DFT results

formula, space group, functional, result
BaP6N12H4, "Fmm2, orthorhombic", r2SCAN, V_zz(Ba) -13.3 ×10²¹ V/m²; EFG asymmetry parameter η at the Ba site 0.12; magnitude of e²qQ/h at the Ba site 75.8 MHz; highest Ba NQR frequency 38.0 MHz; V_zz(H) 3.41 ×10²¹ V/m²; EFG asymmetry parameter η at the H site 0.17
InScNa2Se4, "P2/m, monoclinic", r2SCAN, V_zz(Sc) 0.54 ×10²¹ V/m²; EFG asymmetry parameter η at the Sc site 0.06; magnitude of e²qQ/h at the Sc site 2.86 MHz; highest Sc NQR frequency 0.613 MHz; V_zz(In) 2.88 ×10²¹ V/m²; EFG asymmetry parameter η at the In site 0.21
Y2ScRu5B2, P4/mbm, r2SCAN, V_zz(Y) 9.97 ×10²¹ V/m²; EFG asymmetry parameter η at the Y site 0.27; V_zz(Sc) -2.59 ×10²¹ V/m²; EFG asymmetry parameter η at the Sc site 0.00; magnitude of e²qQ/h at the Sc site 13.8 MHz; highest Sc NQR frequency 2.95 MHz
AlH4, "P-31m, trigonal", r2SCAN+rVV10, V_zz(Al) 0.42 ×10²¹ V/m²; EFG asymmetry parameter η at the Al site 0.00; magnitude of e²qQ/h at the Al site 1.48 MHz; highest Al NQR frequency 0.443 MHz
SnAlZr4C2, "P-6m2, hexagonal", r2SCAN, V_zz(Al) -5.29 ×10²¹ V/m²; EFG asymmetry parameter η at the Al site 0.00; magnitude of e²qQ/h at the Al site 18.7 MHz; highest Al NQR frequency 5.62 MHz; V_zz(Sn) -32.1 ×10²¹ V/m²; EFG asymmetry parameter η at the Sn site 0.00
In4IrNiSc2, "Amm2, orthorhombic", r2SCAN, V_zz(Ni) 1.29 ×10²¹ V/m²; EFG asymmetry parameter η at the Ni site 0.91; magnitude of e²qQ/h at the Ni site 5.05 MHz; highest Ni NQR frequency 2.85 MHz
Ti2CuSe4, "C2/m, monoclinic", r2SCAN, V_zz(Cu) 0.88 ×10²¹ V/m²; EFG asymmetry parameter η at the Cu site 0.03; magnitude of e²qQ/h at the Cu site 4.68 MHz; highest Cu NQR frequency 2.34 MHz; V_zz(Ti) -1.77 ×10²¹ V/m²; EFG asymmetry parameter η at the Ti site 0.03
InAgSeS, "Cc, monoclinic", r2SCAN+rVV10, V_zz(Ag) 5.30 ×10²¹ V/m²; EFG asymmetry parameter η at the Ag site 0.44; V_zz(In) -0.59 ×10²¹ V/m²; EFG asymmetry parameter η at the In site 0.53; magnitude of e²qQ/h at the In site 11.0 MHz; highest In NQR frequency 1.80 MHz
AlLaCa2O, "P4/mmm, tetragonal", r2SCAN, V_zz(Ca) -2.45 ×10²¹ V/m²; EFG asymmetry parameter η at the Ca site 0.43; magnitude of e²qQ/h at the Ca site 2.42 MHz; highest Ca NQR frequency 0.508 MHz; V_zz(La) -3.77 ×10²¹ V/m²; EFG asymmetry parameter η at the La site 0.00
AcS2H, "P21/c, monoclinic", r2SCAN+rVV10, V_zz(Ac) -16.6 ×10²¹ V/m²; EFG asymmetry parameter η at the Ac site 0.72; V_zz(H) 2.12 ×10²¹ V/m²; EFG asymmetry parameter η at the H site 0.04; magnitude of e²qQ/h at the H site 0.147 MHz; highest H NQR frequency 0.112 MHz
In3CoY8, "P63mc, hexagonal", r2SCAN, V_zz(Co) 1.18 ×10²¹ V/m²; EFG asymmetry parameter η at the Co site 0.00; magnitude of e²qQ/h at the Co site 12.0 MHz; highest Co NQR frequency 2.57 MHz; V_zz(In) 5.29 ×10²¹ V/m²; EFG asymmetry parameter η at the In site 0.78
ZnRhLa, "P-62m, hexagonal", r2SCAN, V_zz(La) 6.92 ×10²¹ V/m²; EFG asymmetry parameter η at the La site 0.22; magnitude of e²qQ/h at the La site 34.5 MHz; highest La NQR frequency 7.36 MHz; V_zz(Zn) 2.93 ×10²¹ V/m²; EFG asymmetry parameter η at the Zn site 0.05
Sr2La4Mg2RuO12, I4/mmm, r2SCAN, V_zz(Sr) -7.63 ×10²¹ V/m²; EFG asymmetry parameter η at the Sr site 0.00; magnitude of e²qQ/h at the Sr site 56.3 MHz; highest Sr NQR frequency 9.38 MHz; V_zz(Mg) 3.23 ×10²¹ V/m²; EFG asymmetry parameter η at the Mg site 0.00
Ta2O5, C2/m, r2SCAN, V_zz(Ta) 20.4 ×10²¹ V/m²; EFG asymmetry parameter η at the Ta site 0.55; magnitude of e²qQ/h at the Ta site 1563 MHz; highest Ta NQR frequency 325 MHz
MgAgF3, "R-3, rhombohedral", r2SCAN, V_zz(Ag) -2.03 ×10²¹ V/m²; EFG asymmetry parameter η at the Ag site 0.00; V_zz(Mg) 0.24 ×10²¹ V/m²; EFG asymmetry parameter η at the Mg site 0.00; magnitude of e²qQ/h at the Mg site 1.14 MHz; highest Mg NQR frequency 0.341 MHz
FeCrVTi, "P4mm, tetragonal", r2SCAN, V_zz(Ti) 0.47 ×10²¹ V/m²; EFG asymmetry parameter η at the Ti site 0.00; magnitude of e²qQ/h at the Ti site 2.83 MHz; highest Ti NQR frequency 0.607 MHz; V_zz(V) 0.02 ×10²¹ V/m²; V_zz(Cr) 2.38 ×10²¹ V/m²
ScCuRbS3, "Cmcm, orthorhombic", r2SCAN, V_zz(Rb) 4.16 ×10²¹ V/m²; EFG asymmetry parameter η at the Rb site 0.23; magnitude of e²qQ/h at the Rb site 13.4 MHz; highest Rb NQR frequency 6.78 MHz; V_zz(Cu) 4.11 ×10²¹ V/m²; EFG asymmetry parameter η at the Cu site 0.12
Ba5As, "C2/m, monoclinic", r2SCAN, V_zz(As) 5.93 ×10²¹ V/m²; EFG asymmetry parameter η at the As site 0.86; magnitude of e²qQ/h at the As site 44.6 MHz; highest As NQR frequency 24.9 MHz
RbH5P2O8, "C2/c, monoclinic", r2SCAN, V_zz(Rb) -4.22 ×10²¹ V/m²; EFG asymmetry parameter η at the Rb site 0.80; magnitude of e²qQ/h at the Rb site 13.6 MHz; highest Rb NQR frequency 7.51 MHz; V_zz(P) 2.40 ×10²¹ V/m²; EFG asymmetry parameter η at the P site 0.95
AuMn5S8, "F-43m, cubic", r2SCAN, V_zz(Au) 0.00 ×10²¹ V/m²
RhMn2S4, "Imma, orthorhombic", r2SCAN, V_zz(Rh) 1.58 ×10²¹ V/m²; EFG asymmetry parameter η at the Rh site 0.60
SnLa6As2Te3, "C2/m, monoclinic", r2SCAN+rVV10, V_zz(Sn) 1.68 ×10²¹ V/m²; EFG asymmetry parameter η at the Sn site 0.14; V_zz(As) 1.10 ×10²¹ V/m²; EFG asymmetry parameter η at the As site 0.90; magnitude of e²qQ/h at the As site 8.24 MHz; highest As NQR frequency 4.64 MHz
Fe(C4H4N8)(SCN)2·2H2O, "P-1, triclinic", r2SCAN+rVV10, V_zz(S) 21.6 ×10²¹ V/m²; EFG asymmetry parameter η at the S site 0.09; magnitude of e²qQ/h at the S site 36.3 MHz; highest S NQR frequency 18.2 MHz
ZnIn5S8, F-43m, r2SCAN, V_zz(Zn) 0.00 ×10²¹ V/m²